Q: What does r²SCAN give for Zr2Co3Cu4 intermetallic (space group Fmmm, No. 69)?
A: The Zr 4d electron count per atom (filled states) is 3.3, the occupied Zr 4d band center relative to the Fermi level is -2.66 eV, the Co 3d electron count per atom (filled states) is 7.8, the occupied Co 3d band center relative to the Fermi level is -2.64 eV, the Cu 3d electron count per atom (filled states) is 9.7 and the occupied Cu 3d band center relative to the Fermi level is -3.39 eV.

Q: What does r2SCAN+U give for Tl2PuO2F4 (space group C2/m)?
A: The Pu 5f electron count per atom (filled states) is 4.7, the centroid of the occupied Pu 5f PDOS (E_VBM = 0) is -1.72 eV, the O 2p electron count per atom (filled states) is 4.2, the centroid of the occupied O 2p PDOS (E_VBM = 0) is -2.72 eV, the F 2p electron count per atom (filled states) is 5.5 and the centroid of the occupied F 2p PDOS (E_VBM = 0) is -2.42 eV.